Computed values

Crystal & Space group & System & Functional & Average distance between Li and its 8 nearest neighbours [angstrom] \\
\hline
LiMgYAg & No. 25 & 4 + 4 superlattice & r2SCAN & 3.027 \\